Simulation summary

r2SCAN run on TiTl₃OF₅ (No. 1) finished: distance to the convex hull = 0.0 meV atom⁻¹, cohesive energy per atom = 4.42 eV/atom, ρ = 7.00 g/cm^3, formation energy with SOC = -2.546 eV/atom
r2SCAN run on AgSbS₂O₈ (No. 148) finished: distance to the convex hull = 52 meV atom⁻¹, cohesive energy per atom = 4.05 eV/atom, ρ = 4.55 g/cm^3, formation energy with SOC = -1.210 eV/atom